First-principles data

Q: What does DFT-r2SCAN give for tetragonal ScHfBi (I4/mmm)?
A: The absolute value of the nuclear quadrupole coupling constant of hafnium is 1146 MHz, the highest-frequency Hf NQR line is 243 MHz, the EFG V_zz (Bi) is 3.09 ×10²¹ V/m², the electric field gradient asymmetry η at the bismuth nucleus is 0.00, the absolute value of the nuclear quadrupole coupling constant of bismuth is 31.6 MHz and the highest-frequency Bi NQR line is 5.26 MHz.

Task: estimate the DFT-r2SCAN result for cubic Ca₃Pd₆In₂ (Im3̄m).
Answer: absolute value of the nuclear quadrupole coupling constant of palladium 143 MHz, highest-frequency Pd NQR line 38.2 MHz, EFG V_zz (In) 17.6 ×10²¹ V/m², electric field gradient asymmetry η at the indium nucleus 0.00, absolute value of the nuclear quadrupole coupling constant of indium 329 MHz and highest-frequency In NQR line 54.8 MHz

Task: estimate the r2SCAN+U result for tetragonal CsV₄Se₈O₂₄Cl (I4).
Answer: absolute value of the nuclear quadrupole coupling constant of vanadium 3.22 MHz, highest-frequency V NQR line 0.675 MHz, EFG V_zz (Cl) -5.79 ×10²¹ V/m², electric field gradient asymmetry η at the chlorine nucleus 0.00, absolute value of the nuclear quadrupole coupling constant of chlorine 11.4 MHz and highest-frequency Cl NQR line 5.72 MHz

Task: estimate the DFT-r2SCAN result for rhombohedral Nb₂V₃Ni (R3̄m).
Answer: absolute value of the nuclear quadrupole coupling constant of vanadium 3.72 MHz, highest-frequency V NQR line 0.778 MHz, EFG V_zz (Ni) 0.38 ×10²¹ V/m², electric field gradient asymmetry η at the nickel nucleus 0.00, absolute value of the nuclear quadrupole coupling constant of nickel 1.49 MHz and highest-frequency Ni NQR line 0.746 MHz

Q: What does DFT-r2SCAN give for hexagonal KMo₃S₃ (P6₃/m)?
A: The absolute value of the nuclear quadrupole coupling constant of molybdenum is 3.60 MHz, the highest-frequency Mo NQR line is 0.985 MHz, the EFG V_zz (S) is -2.86 ×10²¹ V/m², the absolute value of the nuclear quadrupole coupling constant of sulfur is 4.79 MHz and the highest-frequency S NQR line is 2.40 MHz.

Q: What does DFT-r2SCAN give for tetragonal MnPt₆Cu (P4/mmm)?
A: The absolute value of the nuclear quadrupole coupling constant of copper is 2.07 MHz and the highest-frequency Cu NQR line is 1.04 MHz.

Q: What does DFT-r2SCAN give for tetragonal Mg₂Rh₅ZnAs₂ (P4/mbm)?
A: The absolute value of the nuclear quadrupole coupling constant of zinc is 2.21 MHz, the highest-frequency Zn NQR line is 0.663 MHz, the EFG V_zz (As) is -5.89 ×10²¹ V/m², the electric field gradient asymmetry η at the arsenic nucleus is 0.14, the absolute value of the nuclear quadrupole coupling constant of arsenic is 44.3 MHz and the highest-frequency As NQR line is 22.2 MHz.

Task: estimate the r2SCAN+rVV10 result for monoclinic Mg(IO₃)₂·4H₂O (P2₁/c).
Answer: absolute value of the nuclear quadrupole coupling constant of iodine 918 MHz and highest-frequency I NQR line 274 MHz

Task: estimate the DFT-r2SCAN result for MgAu2Zn2Ga2 (C2/m).
Answer: absolute value of the nuclear quadrupole coupling constant of zinc 5.14 MHz, highest-frequency Zn NQR line 1.54 MHz, EFG V_zz (Ga) 13.3 ×10²¹ V/m², electric field gradient asymmetry η at the gallium nucleus 0.00, absolute value of the nuclear quadrupole coupling constant of gallium 55.2 MHz and highest-frequency Ga NQR line 27.6 MHz

Q: What does r2SCAN+rVV10 give for monoclinic La₄GeSbTe₂ (P2/m)?
A: The absolute value of the nuclear quadrupole coupling constant of antimony is 27.1 MHz and the highest-frequency Sb NQR line is 7.66 MHz.

Q: What does r2SCAN+rVV10 give for tetragonal LaBiOTe₂ (P4/nmm)?
A: The absolute value of the nuclear quadrupole coupling constant of bismuth is 221 MHz, the highest-frequency Bi NQR line is 36.9 MHz, the EFG V_zz (O) is 0.197 ×10²¹ V/m², the electric field gradient asymmetry η at the oxygen nucleus is 0.00, the absolute value of the nuclear quadrupole coupling constant of oxygen is 0.122 MHz and the highest-frequency O NQR line is 0.037 MHz.

Task: estimate the DFT-r2SCAN result for Sc2Co3Zn (P63/mmc).
Answer: absolute value of the nuclear quadrupole coupling constant of cobalt 9.79 MHz, highest-frequency Co NQR line 2.09 MHz, EFG V_zz (Zn) -5.26 ×10²¹ V/m², electric field gradient asymmetry η at the zinc nucleus 0.00, absolute value of the nuclear quadrupole coupling constant of zinc 15.5 MHz and highest-frequency Zn NQR line 4.65 MHz

Task: estimate the r2SCAN+rVV10 result for monoclinic C₁₁H₁₉NO (P2₁).
Answer: absolute value of the nuclear quadrupole coupling constant of nitrogen 4.00 MHz and highest-frequency N NQR line 3.22 MHz

Q: What does DFT-r2SCAN give for NiCuAu (C2/m)?
A: The absolute value of the nuclear quadrupole coupling constant of copper is 1.17 MHz and the highest-frequency Cu NQR line is 0.602 MHz.

Task: estimate the DFT-r2SCAN result for monoclinic LaCoAl (P2₁/c).
Answer: absolute value of the nuclear quadrupole coupling constant of cobalt 112 MHz, highest-frequency Co NQR line 23.9 MHz, EFG V_zz (Al) -4.74 ×10²¹ V/m², electric field gradient asymmetry η at the aluminum nucleus 0.78, absolute value of the nuclear quadrupole coupling constant of aluminum 16.8 MHz and highest-frequency Al NQR line 4.61 MHz

Q: What does DFT-r2SCAN give for monoclinic Ba₈CuGa₂ (C2/m)?
A: The absolute value of the nuclear quadrupole coupling constant of gallium is 16.5 MHz and the highest-frequency Ga NQR line is 9.05 MHz.

Q: What does r2SCAN+rVV10 give for monoclinic TlAgBeBr₄ (P2₁/m)?
A: The absolute value of the nuclear quadrupole coupling constant of beryllium is 0.077 MHz and the highest-frequency Be NQR line is 0.042 MHz.

Task: estimate the r2SCAN+U result for monoclinic BaMoF₅ (C2/c).
Answer: absolute value of the nuclear quadrupole coupling constant of molybdenum 5.48 MHz and highest-frequency Mo NQR line 1.47 MHz

Task: estimate the DFT-r2SCAN result for orthorhombic Pt₂CuGe (Fmmm).
Answer: absolute value of the nuclear quadrupole coupling constant of germanium 3.57 MHz and highest-frequency Ge NQR line 0.561 MHz

Q: What does DFT-r2SCAN give for NbCu (Cmcm)?
A: The absolute value of the nuclear quadrupole coupling constant of copper is 7.29 MHz and the highest-frequency Cu NQR line is 3.65 MHz.

Q: What does DFT-r2SCAN give for SrMgF4 (P21/c)?
A: The absolute value of the nuclear quadrupole coupling constant of magnesium is 2.07 MHz and the highest-frequency Mg NQR line is 0.611 MHz.

Task: estimate the r2SCAN+U result for monoclinic CsCrV₂O₇ (P2/c).
Answer: absolute value of the nuclear quadrupole coupling constant of chromium 11.9 MHz, highest-frequency Cr NQR line 6.59 MHz, EFG V_zz (V) -3.96 ×10²¹ V/m², electric field gradient asymmetry η at the vanadium nucleus 0.42, absolute value of the nuclear quadrupole coupling constant of vanadium 4.97 MHz and highest-frequency V NQR line 1.05 MHz

Q: What does DFT-r2SCAN give for rhombohedral SrBi₂TiO₆ (R3)?
A: The absolute value of the nuclear quadrupole coupling constant of titanium is 17.7 MHz and the highest-frequency Ti NQR line is 3.80 MHz.

Q: What does r2SCAN+rVV10 give for monoclinic Cs₆Au₃I₂Br (C2/m)?
A: The absolute value of the nuclear quadrupole coupling constant of bromine is 8.34 MHz and the highest-frequency Br NQR line is 4.18 MHz.

Task: estimate the DFT-r2SCAN result for tetragonal Zr₂NbIr (P4/mmm).
Answer: absolute value of the nuclear quadrupole coupling constant of niobium 30.6 MHz and highest-frequency Nb NQR line 5.10 MHz

Q: What does DFT-r2SCAN give for ScZrZn (Cmcm)?
A: The absolute value of the nuclear quadrupole coupling constant of zirconium is 12.4 MHz, the highest-frequency Zr NQR line is 3.71 MHz, the EFG V_zz (Zn) is 7.49 ×10²¹ V/m², the electric field gradient asymmetry η at the zinc nucleus is 0.02, the absolute value of the nuclear quadrupole coupling constant of zinc is 22.1 MHz and the highest-frequency Zn NQR line is 6.63 MHz.

Task: estimate the DFT-r2SCAN result for orthorhombic La₂Pd₂Si (Immm).
Answer: absolute value of the nuclear quadrupole coupling constant of palladium 337 MHz, highest-frequency Pd NQR line 101 MHz, EFG V_zz (Si) -1.85 ×10²¹ V/m² and electric field gradient asymmetry η at the silicon nucleus 0.44

Q: What does DFT-r2SCAN give for tetragonal CaCuN (P4₂/mmc)?
A: The absolute value of the nuclear quadrupole coupling constant of copper is 56.5 MHz, the highest-frequency Cu NQR line is 28.4 MHz, the EFG V_zz (N) is 3.45 ×10²¹ V/m², the electric field gradient asymmetry η at the nitrogen nucleus is 0.33, the absolute value of the nuclear quadrupole coupling constant of nitrogen is 1.70 MHz and the highest-frequency N NQR line is 1.42 MHz.

Q: What does DFT-r2SCAN give for orthorhombic CaNi₂In (Pmma)?
A: The absolute value of the nuclear quadrupole coupling constant of indium is 139 MHz and the highest-frequency In NQR line is 21.6 MHz.

Task: estimate the DFT-r2SCAN result for monoclinic Tm₄Ni₂InGe₄ (C2/m).
Answer: absolute value of the nuclear quadrupole coupling constant of indium 135 MHz and highest-frequency In NQR line 22.1 MHz

Q: What does r2SCAN+rVV10 give for monoclinic PdC₁₀N₂H₁₀I₂ (C2/m)?
A: The absolute value of the nuclear quadrupole coupling constant of iodine is 914 MHz and the highest-frequency I NQR line is 274 MHz.

Q: What does DFT-r2SCAN give for orthorhombic Sr₂Au₅Ga₄ (Fmmm)?
A: The absolute value of the nuclear quadrupole coupling constant of gallium is 26.7 MHz and the highest-frequency Ga NQR line is 14.7 MHz.